Simulation summary

BaSr2O3 in P-3m1, no. 164 / r2SCAN / electron density of states mass: 1.3 m_e / effective density of conduction states at 300 K: 3.7e+19 per cm³ / distance to the next conduction band: 2.10 eV / hole mass: 1.8 m_e / hole density of states mass: 7.4 m_e / effective density of valence states at 300 K: 5e+20 per cm³